Calculated properties

compound & symmetry & method & remark & result \\
\hline
cobalt metagermanate & Cmcm, orthorhombic & r2SCAN & not the ground state & unit cell volume 188.6 Å³; number of atoms in the cell 20 \\
K3Cu3P2 & R-3m, rhombohedral & r2SCAN & - & volume of the conventional unit cell (hexagonal axes, 24 atoms) 556.6 Å³ \\
Br2ICl & C2/m, monoclinic & r2SCAN+D3(BJ) & - & unit-cell volume (16 atoms) 527.6 Å³ \\
Ni2Mo & P63/mmc, hexagonal & EAM (force field) & - & unit cell volume (Z = 4) 153.4 Å³ \\
TiTa2B6 & P6/mmm & PBE & - & unit cell volume (9 atoms) 80.91 Å³ \\
Mg2Pd3Sn & P-3m1, trigonal & PET-OMat-S (machine-learned potential) & - & unit cell volume 101.3 Å³; number of formula units Z 1; volume per atom 16.88 Å³ \\
Rh7Sn & Fm-3m, cubic & PET-MAD-S 1.6 (machine-learned potential) & - & cell volume V 457.9 Å³; number of formula units Z 4 \\
TaRhAl2 & P4/mmm, tetragonal & LDA & - & cell volume 58.79 Å³; number of atoms in the cell 4 \\
Sc4Ir2CuAgAl8 & Cm & SevenNet-l3i5 (machine-learned potential) & - & unit cell volume (32 atoms) 551.9 Å³ \\
In2YAlN4 & Pm & PET-OMAD-S (machine-learned potential) & - & unit cell volume (Z = 1) 116.6 Å³; volume per atom 14.57 Å³ \\
YTi4Cu3O12 & Im-3, cubic & CHGNet 0.3.0 (machine-learned potential) & - & unit cell volume 417.8 Å³; number of atoms in the cell 40 \\
Cd3HfRh8 & P3m1 & HSE06 & - & cell volume V (12 atoms) 191.3 Å³; volume per atom 15.94 Å³ \\
LaBiO3 & R-3 & PBEsol & - & cell volume (hexagonal axes) 504.1 Å³; number of formula units Z 6 \\
ZrCoNiIn & F-43m, cubic & r2SCAN & - & unit-cell volume (Z = 4) 249.9 Å³ \\
C13H9IN2O6 & P-1, triclinic & r2SCAN+rVV10 & - & unit cell volume (62 atoms) 651.0 Å³ \\
calcite-type gallium borate & - & RPBE & - & volume of the conventional unit cell (hexagonal axes) 275.1 Å³; number of formula units Z 6 \\
Sn4SbTe3 & I4/mmm, tetragonal & r2SCAN+rVV10 & - & unit cell volume 490.2 Å³; number of formula units Z 2 \\
Mo2Co & I4/mcm & PBEsol & - & volume of the conventional unit cell (Z = 4) 163.3 Å³ \\
Ta9Ir8AuGa2Ge7 & I-4m2, tetragonal & r2SCAN & - & cell volume V (54 atoms) 970.9 Å³ \\
Li2ZrI6 & R-3, rhombohedral & HSE06+D3 & - & unit cell volume (hexagonal axes, 27 atoms) 945.9 Å³ \\
BaRh2Cu & R-3m & MS-PBEl & - & conventional cell volume (hexagonal axes) 274.6 Å³; number of atoms in the cell 12; volume per atom 22.88 Å³ \\
Ga2AlSbSe3 & Cm, monoclinic & HSE06 & - & volume of the conventional unit cell 382.5 Å³; number of atoms in the cell 14; volume per atom 27.32 Å³ \\
perovskite lanthanum scandate & - & PBEsol & - & conventional cell volume 262.1 Å³; number of atoms in the cell 20; volume per atom 13.11 Å³ \\
PbZn3Ni36O40 & P-1 & HSE06 & - & unit-cell volume 748.0 Å³; number of atoms in the cell 80 \\